Computed values

With the study of adsorption in HSE06 (starting from r2SCAN's structures), we obtain for a (110)-oriented surface of chalcopyrite BeSiAs2 in #122 an adsorption energy of CO by HSE06 of -0.71 eV.